According to r2SCAN+rVV10 with HSE06 band edges, a vacant selenium site in AgCuGa₂Te₂Se₂ (space group C2, monoclinic) (under the most favorable growth conditions for the defect) has a formation energy in the +2 charge state with the Fermi level at the valence band maximum of 1.63 eV, a formation energy in the 0 charge state with the Fermi level at the valence band maximum of 1.48 eV, a formation energy in the -1 charge state with the Fermi level at the valence band maximum of 2.55 eV and a formation energy in the -2 charge state with the Fermi level at the valence band maximum of 3.62 eV.

According to r²SCAN, MnPt₂Ag (space group P4/mmm, tetragonal) has a theoretical band gap including spin-orbit coupling of 0.00 eV.

At the r²SCAN level, La₃WO₆(BO₃) (space group P6₃, hexagonal) (600 K) shows a median MFP of heat-carrying phonons of 2.2 nm, a median group speed of heat-conducting phonon modes of 2.2 km/s and a median phonon scattering time for heat-carrying modes of 1.4 ps.

At the PBEsol+DMFT level, RuIr7 (space group Fm-3m) shows a maximum dynamically screened moment of a d shell in the paramagnetic state of 0.136 μB, a largest instantaneous d-electron local moment of 1.573 μB and a ratio of the quasiparticle effective mass to the band mass of 1.035.